CdSnGeAsP (P1) was studied in r2SCAN+SOC (remark: The undoped crystal's own electrons and holes change the coefficient by 10 μV/K or more up to 10²⁰ per cm³ at 300 K, up to 10²⁰ at 600 K and up to 10²⁰ at 900 K, and the second set's often at heavier doping and lower temperature too. Those values, of which some even have their sign reversed, hang on the overlap, and on giving electrons and holes the same relaxation time. r2SCAN can close a real gap. HSE06 gives these bands a gap of 0.04 eV), where its intrinsic σ/τ along the most conductive axis at 300 K equals 9.7 ×10¹⁸ per Ω m s, its intrinsic σ/τ along the most conductive axis at 600 K equals 13 ×10¹⁸ per Ω m s, its intrinsic σ/τ along the most conductive axis at 900 K equals 18 ×10¹⁸ per Ω m s, its σ/τ (no doping, second principal direction, T = 300 K) equals 6.3 ×10¹⁸ per Ω m s, its σ/τ (no doping, second principal direction, T = 600 K) equals 9.4 ×10¹⁸ per Ω m s and its σ/τ (no doping, second principal direction, T = 900 K) equals 14 ×10¹⁸ per Ω m s.
Within HSE06+SOC, As2GeSe4 (R-3m) is found to have an undoped electrical conductivity over relaxation time along the a axis at 600 K of 0.0090 ×10¹⁸ per Ω m s, an undoped electrical conductivity over relaxation time along the a axis at 900 K of 0.21 ×10¹⁸ per Ω m s, an intrinsic electrical conductivity in the c direction divided by the relaxation time at 600 K of 0.0043 ×10¹⁸ per Ω m s and an intrinsic electrical conductivity in the c direction divided by the relaxation time at 900 K of 0.10 ×10¹⁸ per Ω m s.
WMo2Te6 (P3m1) was studied in r2SCAN+SOC (remark: The undoped crystal's own electrons and holes change the coefficient by 10 μV/K or more up to 10¹⁸ per cm³ at 600 K and up to 10¹⁹ at 900 K, and the second set's often at heavier doping and lower temperature too. Those values hang on the gap, and on giving electrons and holes the same relaxation time. r2SCAN usually makes a gap too narrow. HSE06 gives these bands a gap of 0.87 eV), where its undoped electrical conductivity over relaxation time along the a axis at 600 K equals 0.014 ×10¹⁸ per Ω m s and its undoped electrical conductivity over relaxation time along the a axis at 900 K equals 0.21 ×10¹⁸ per Ω m s.
Within r2SCAN+SOC, Sr3LaP3 (P213) is found to have a σ/τ at zero doping and T = 900 K of 0.00087 ×10¹⁸ per Ω m s.
Within r2SCAN+SOC, AsNiRh (P4/nmm) (remark: The undoped crystal's own electrons and holes change the coefficient by 10 μV/K or more up to 10²¹ per cm³ at 300 K, up to 10²¹ at 600 K and up to 10²¹ at 900 K, and the second set's often at heavier doping and lower temperature too. Those values, of which some even have their sign reversed, hang on the overlap, and on giving electrons and holes the same relaxation time. r2SCAN can close a real gap. HSE06 gives these bands no gap) is found to have a σ/τ at zero doping and T = 300 K of 220 ×10¹⁸ per Ω m s, a σ/τ at zero doping and T = 600 K of 220 ×10¹⁸ per Ω m s and a σ/τ at zero doping and T = 900 K of 220 ×10¹⁸ per Ω m s.
Within HSE06+SOC, Se4Sn3Sr (Pm) is found to have a σ/τ at zero doping and T = 600 K of 0.0013 ×10¹⁸ per Ω m s and a σ/τ at zero doping and T = 900 K of 0.037 ×10¹⁸ per Ω m s.
Ag3LiO2 (Ibam) was studied in HSE06+SOC, where its undoped electrical conductivity over relaxation time along the a axis at 900 K equals 5.9e-05 ×10¹⁸ per Ω m s, its undoped electrical conductivity over relaxation time along the b axis at 900 K equals 5.3e-05 ×10¹⁸ per Ω m s and its intrinsic electrical conductivity in the c direction divided by the relaxation time at 900 K equals 8.6e-05 ×10¹⁸ per Ω m s.
ordered YAgTe1.5Se0.5 (Cm) was studied in HSE06+SOC, where its intrinsic σ/τ along the most conductive axis at 600 K equals 3.5e-05 ×10¹⁸ per Ω m s, its intrinsic σ/τ along the most conductive axis at 900 K equals 0.0035 ×10¹⁸ per Ω m s, its σ/τ (no doping, second principal direction, T = 600 K) equals 2.8e-05 ×10¹⁸ per Ω m s, its σ/τ (no doping, second principal direction, T = 900 K) equals 0.0026 ×10¹⁸ per Ω m s, its lowest principal conductivity over scattering time at 600 K without doping equals 1.5e-05 ×10¹⁸ per Ω m s and its lowest principal conductivity over scattering time at 900 K without doping equals 0.0015 ×10¹⁸ per Ω m s.
Within r2SCAN+SOC, ordered Hg0.5Cd0.5S (P3m1) (remark: The undoped crystal's own electrons and holes change the coefficient by 10 μV/K or more up to 10¹⁸ per cm³ at 600 K and up to 10¹⁹ at 900 K, and the second set's often at heavier doping and lower temperature too. Those values, of which some even have their sign reversed, hang on the gap, and on giving electrons and holes the same relaxation time. r2SCAN usually makes a gap too narrow. HSE06 gives these bands a gap of 1.17 eV) is found to have a σ/τ at zero doping and T = 600 K of 0.018 ×10¹⁸ per Ω m s and a σ/τ at zero doping and T = 900 K of 0.20 ×10¹⁸ per Ω m s.
monoclinic barium bismuthate (C2/m) was studied in r2SCAN+SOC (remark: The undoped crystal's own electrons and holes change the coefficient by 10 μV/K or more up to 10¹⁸ per cm³ at 300 K, up to 10²⁰ at 600 K and up to 10²⁰ at 900 K, and the second set's often at heavier doping and lower temperature too. Those values, of which some even have their sign reversed, hang on the gap, and on giving electrons and holes the same relaxation time. r2SCAN usually makes a gap too narrow. HSE06 gives these bands a gap of 0.59 eV), where its lowest principal conductivity over scattering time at 300 K without doping equals 0.036 ×10¹⁸ per Ω m s, its lowest principal conductivity over scattering time at 600 K without doping equals 0.95 ×10¹⁸ per Ω m s and its lowest principal conductivity over scattering time at 900 K without doping equals 3.5 ×10¹⁸ per Ω m s.
AlB2-type ZrB2 (P6/mmm) was studied in r2SCAN+SOC (remark: The undoped crystal's own electrons and holes change the coefficient by 10 μV/K or more up to 10²¹ per cm³ at 300 K, up to 10²¹ at 600 K and up to 10²¹ at 900 K, and the second set's often at heavier doping and lower temperature too. Those values, of which some even have their sign reversed, hang on the overlap, and on giving electrons and holes the same relaxation time. r2SCAN can close a real gap. HSE06 gives these bands no gap), where its undoped electrical conductivity over relaxation time along the a axis at 300 K equals 430 ×10¹⁸ per Ω m s, its undoped electrical conductivity over relaxation time along the a axis at 600 K equals 420 ×10¹⁸ per Ω m s, its undoped electrical conductivity over relaxation time along the a axis at 900 K equals 420 ×10¹⁸ per Ω m s, its intrinsic electrical conductivity in the c direction divided by the relaxation time at 300 K equals 390 ×10¹⁸ per Ω m s, its intrinsic electrical conductivity in the c direction divided by the relaxation time at 600 K equals 390 ×10¹⁸ per Ω m s and its intrinsic electrical conductivity in the c direction divided by the relaxation time at 900 K equals 390 ×10¹⁸ per Ω m s.
HfNiSi (Pnma) was studied in r2SCAN+SOC (remark: The undoped crystal's own electrons and holes change the coefficient by 10 μV/K or more up to 10²⁰ per cm³ at 300 K, up to 10²¹ at 600 K and up to 10²¹ at 900 K, and the second set's often at heavier doping and lower temperature too. Those values, of which some even have their sign reversed, hang on the overlap, and on giving electrons and holes the same relaxation time. HSE06 gives these bands no gap), where its σ/τ at zero doping and T = 300 K equals 23 ×10¹⁸ per Ω m s, its σ/τ at zero doping and T = 600 K equals 30 ×10¹⁸ per Ω m s and its σ/τ at zero doping and T = 900 K equals 38 ×10¹⁸ per Ω m s.
ordered Ba0.5Sr0.5As3 (Cm) was studied in HSE06+SOC, where its σ/τ at zero doping and T = 300 K equals 0.91 ×10¹⁸ per Ω m s, its σ/τ at zero doping and T = 600 K equals 4.0 ×10¹⁸ per Ω m s and its σ/τ at zero doping and T = 900 K equals 8.2 ×10¹⁸ per Ω m s.
Within HSE06+SOC, Mg2ScNbN4 (P2/m) is found to have an intrinsic σ/τ along the most conductive axis at 600 K of 0.00019 ×10¹⁸ per Ω m s, an intrinsic σ/τ along the most conductive axis at 900 K of 0.013 ×10¹⁸ per Ω m s, a σ/τ (no doping, second principal direction, T = 600 K) of 0.00013 ×10¹⁸ per Ω m s, a σ/τ (no doping, second principal direction, T = 900 K) of 0.0095 ×10¹⁸ per Ω m s, a lowest principal conductivity over scattering time at 600 K without doping of 6.3e-05 ×10¹⁸ per Ω m s and a lowest principal conductivity over scattering time at 900 K without doping of 0.0043 ×10¹⁸ per Ω m s.
Within r2SCAN+SOC, AuCuS4 (P2/c) (remark: The undoped crystal's own electrons and holes change the coefficient by 10 μV/K or more up to 10¹⁸ per cm³ at 300 K, up to 10¹⁹ at 600 K and up to 10²⁰ at 900 K, and the second set's often at heavier doping and lower temperature too. Those values, of which some even have their sign reversed, hang on the gap, and on giving electrons and holes the same relaxation time. r2SCAN usually makes a gap too narrow. HSE06 gives these bands a gap of 0.71 eV) is found to have a σ/τ at zero doping and T = 300 K of 0.043 ×10¹⁸ per Ω m s, a σ/τ at zero doping and T = 600 K of 0.96 ×10¹⁸ per Ω m s and a σ/τ at zero doping and T = 900 K of 3.7 ×10¹⁸ per Ω m s.
HoCuPb (P63mc) was studied in hybrid DFT (HSE06), where its σ/τ at zero doping and T = 300 K equals 110 ×10¹⁸ per Ω m s, its σ/τ at zero doping and T = 600 K equals 110 ×10¹⁸ per Ω m s and its σ/τ at zero doping and T = 900 K equals 110 ×10¹⁸ per Ω m s.
GeIn2Te4 (I-4) was studied in r2SCAN+SOC (remark: The undoped crystal's own electrons and holes change the coefficient by 10 μV/K or more up to 10¹⁸ per cm³ at 600 K and up to 10¹⁹ at 900 K, and the second set's often at heavier doping and lower temperature too. Those values, of which some even have their sign reversed, hang on the gap, and on giving electrons and holes the same relaxation time. r2SCAN usually makes a gap too narrow. HSE06 gives these bands a gap of 0.99 eV), where its σ/τ at zero doping and T = 600 K equals 0.013 ×10¹⁸ per Ω m s and its σ/τ at zero doping and T = 900 K equals 0.24 ×10¹⁸ per Ω m s.
Within r2SCAN+SOC, ordered Mg0.5Hg0.25Cd0.25Se (I-42m) is found to have an undoped electrical conductivity over relaxation time along the a axis at 900 K of 0.00075 ×10¹⁸ per Ω m s and an intrinsic electrical conductivity in the c direction divided by the relaxation time at 900 K of 0.00063 ×10¹⁸ per Ω m s.
Within r2SCAN+SOC, AuGeLa (P6_3mc) (remark: The undoped crystal's own electrons and holes change the coefficient by 10 μV/K or more up to 10²⁰ per cm³ at 300 K, up to 10²⁰ at 600 K and up to 10²¹ at 900 K, and the second set's often at heavier doping and lower temperature too. Those values, of which some even have their sign reversed, hang on the overlap, and on giving electrons and holes the same relaxation time. r2SCAN can close a real gap) is found to have a σ/τ at zero doping and T = 300 K of 51 ×10¹⁸ per Ω m s, a σ/τ at zero doping and T = 600 K of 54 ×10¹⁸ per Ω m s and a σ/τ at zero doping and T = 900 K of 58 ×10¹⁸ per Ω m s.
Within r2SCAN+SOC, magnesium germanium arsenide (MgGeAs2) (I-42d) is found to have an undoped electrical conductivity over relaxation time along the a axis at 600 K of 2.7e-05 ×10¹⁸ per Ω m s, an undoped electrical conductivity over relaxation time along the a axis at 900 K of 0.0028 ×10¹⁸ per Ω m s, an intrinsic electrical conductivity in the c direction divided by the relaxation time at 600 K of 3.1e-05 ×10¹⁸ per Ω m s and an intrinsic electrical conductivity in the c direction divided by the relaxation time at 900 K of 0.0031 ×10¹⁸ per Ω m s.
Within HSE06+SOC, Al2Ba3P4 (C2/c) is found to have an intrinsic σ/τ along the most conductive axis at 900 K of 0.00025 ×10¹⁸ per Ω m s, a σ/τ (no doping, second principal direction, T = 900 K) of 0.00011 ×10¹⁸ per Ω m s and a lowest principal conductivity over scattering time at 900 K without doping of 8.9e-05 ×10¹⁸ per Ω m s.
Within r2SCAN+SOC, tetragonal thallium indium ditelluride (I4/mcm) (remark: The undoped crystal's own electrons and holes change the coefficient by 10 μV/K or more up to 10¹⁸ per cm³ at 600 K and up to 10¹⁹ at 900 K, and the second set's often at heavier doping and lower temperature too. Those values hang on the gap, and on giving electrons and holes the same relaxation time. r2SCAN usually makes a gap too narrow. HSE06 gives these bands a gap of 0.84 eV) is found to have an undoped electrical conductivity over relaxation time along the a axis at 300 K of 7.6e-06 ×10¹⁸ per Ω m s, an undoped electrical conductivity over relaxation time along the a axis at 600 K of 0.011 ×10¹⁸ per Ω m s, an undoped electrical conductivity over relaxation time along the a axis at 900 K of 0.16 ×10¹⁸ per Ω m s, an intrinsic electrical conductivity in the c direction divided by the relaxation time at 300 K of 7.4e-06 ×10¹⁸ per Ω m s, an intrinsic electrical conductivity in the c direction divided by the relaxation time at 600 K of 0.010 ×10¹⁸ per Ω m s and an intrinsic electrical conductivity in the c direction divided by the relaxation time at 900 K of 0.16 ×10¹⁸ per Ω m s.
Within HSE06+SOC, Ag2HgSnTe2S2 (C2) is found to have a lowest principal conductivity over scattering time at 300 K without doping of 8.7e-06 ×10¹⁸ per Ω m s, a lowest principal conductivity over scattering time at 600 K without doping of 0.0085 ×10¹⁸ per Ω m s and a lowest principal conductivity over scattering time at 900 K without doping of 0.12 ×10¹⁸ per Ω m s.
Ba4Bi2O (I4/mmm) was studied in r2SCAN+SOC (remark: The undoped crystal's own electrons and holes change the coefficient by 10 μV/K or more up to 10¹⁸ per cm³ at 600 K and up to 10¹⁹ at 900 K, and the second set's often at heavier doping and lower temperature too. Those values hang on the gap, and on giving electrons and holes the same relaxation time. r2SCAN usually makes a gap too narrow. HSE06 gives these bands a gap of 0.48 eV), where its σ/τ at zero doping and T = 300 K equals 0.0010 ×10¹⁸ per Ω m s, its σ/τ at zero doping and T = 600 K equals 0.087 ×10¹⁸ per Ω m s and its σ/τ at zero doping and T = 900 K equals 0.48 ×10¹⁸ per Ω m s.
Within HSE06+SOC, CaIn2P2 (R-3m) is found to have an undoped electrical conductivity over relaxation time along the a axis at 600 K of 5.4e-05 ×10¹⁸ per Ω m s and an undoped electrical conductivity over relaxation time along the a axis at 900 K of 0.0043 ×10¹⁸ per Ω m s.
Ba2HfS4 (I4/mmm) was studied in HSE06+SOC, where its undoped electrical conductivity over relaxation time along the a axis at 900 K equals 0.0011 ×10¹⁸ per Ω m s and its intrinsic electrical conductivity in the c direction divided by the relaxation time at 900 K equals 0.00018 ×10¹⁸ per Ω m s.
ordered ZnSn0.5Si0.5As2 (I-42m) was studied in HSE06+SOC, where its σ/τ at zero doping and T = 600 K equals 0.0047 ×10¹⁸ per Ω m s and its σ/τ at zero doping and T = 900 K equals 0.092 ×10¹⁸ per Ω m s.
CuKS3Zr (Cmcm) was studied in HSE06+SOC, where its σ/τ at zero doping and T = 900 K equals 0.0013 ×10¹⁸ per Ω m s.
BCa3N3 (P4/mmm) was studied in r2SCAN+SOC (remark: The undoped crystal's own electrons and holes change the coefficient by 10 μV/K or more up to 10¹⁸ per cm³ at 900 K, and the second set's often at heavier doping and lower temperature too. Those values hang on the gap, and on giving electrons and holes the same relaxation time. r2SCAN usually makes a gap too narrow. HSE06 gives these bands a gap of 1.32 eV), where its σ/τ at zero doping and T = 600 K equals 0.0014 ×10¹⁸ per Ω m s and its σ/τ at zero doping and T = 900 K equals 0.039 ×10¹⁸ per Ω m s.
copper barium tin sulfide (BaCu2SnS4) (C2) was studied in r2SCAN+SOC (remark: The undoped crystal's own electrons and holes change the coefficient by 10 μV/K or more up to 10¹⁸ per cm³ at 900 K, and the second set's often at heavier doping and lower temperature too. Those values hang on the gap, and on giving electrons and holes the same relaxation time. r2SCAN usually makes a gap too narrow. HSE06 gives these bands a gap of 2.13 eV), where its intrinsic σ/τ along the most conductive axis at 900 K equals 0.0075 ×10¹⁸ per Ω m s, its σ/τ (no doping, second principal direction, T = 900 K) equals 0.0057 ×10¹⁸ per Ω m s and its lowest principal conductivity over scattering time at 900 K without doping equals 0.0029 ×10¹⁸ per Ω m s.
BiS2 (C2/m) was studied in r2SCAN+SOC (remark: The undoped crystal's own electrons and holes change the coefficient by 10 μV/K or more up to 10¹⁸ per cm³ at 900 K, and the second set's often at heavier doping and lower temperature too. Those values hang on the gap, and on giving electrons and holes the same relaxation time. r2SCAN usually makes a gap too narrow. HSE06 gives these bands a gap of 1.47 eV), where its σ/τ at zero doping and T = 600 K equals 0.00046 ×10¹⁸ per Ω m s and its σ/τ at zero doping and T = 900 K equals 0.027 ×10¹⁸ per Ω m s.
Hg2O3Zn (Cmc2_1) was studied in r2SCAN+SOC (remark: The undoped crystal's own electrons and holes change the coefficient by 10 μV/K or more up to 10²⁰ per cm³ at 300 K, up to 10²⁰ at 600 K and up to 10²¹ at 900 K, and the second set's often at heavier doping and lower temperature too. Those values, of which some even have their sign reversed, hang on the gap, and on giving electrons and holes the same relaxation time. r2SCAN usually makes a gap too narrow. HSE06 gives these bands a gap of 0.08 eV), where its σ/τ at zero doping and T = 300 K equals 0.97 ×10¹⁸ per Ω m s, its σ/τ at zero doping and T = 600 K equals 3.6 ×10¹⁸ per Ω m s and its σ/τ at zero doping and T = 900 K equals 7.1 ×10¹⁸ per Ω m s.